DFT results

| Compound | Space group | Theory | Result |
|---|---|---|---|
| SnTe2 | P63mc | SOGGA | cell volume (Z = 2) 177.7 Å³; volume per atom 29.62 Å³ |
| Pd3Te2 | Cmcm | DFT-r2SCAN | volume of the conventional unit cell (20 atoms) 396.8 Å³ |
| orthorhombic ZrTi2C | Cmcm | DFT-r2SCAN | unit cell volume (112 atoms) 1743 Å³ |
| monoclinic SrPbZrSnO6 | Pm | DFT-PBE | cell volume 144.8 Å³; number of atoms in the cell 10; volume per atom 14.48 Å³ |
| SrBaRhO4 | I4mm | SevenNet-0 (machine-learned potential) | volume of the unit cell 210.7 Å³; number of formula units Z 2 |
| tetragonal Zn2MoWO8 | I-4 | DFT-PBE | unit cell volume (24 atoms) 344.4 Å³ |
| La4CdNiO4 | Cmmm | vdW-DF2 | unit-cell volume 469.1 Å³; number of formula units Z 2 |
| orthorhombic La2U2S9 | Pmma | DFT-r2SCAN | volume of the conventional unit cell (Z = 2) 559.5 Å³ |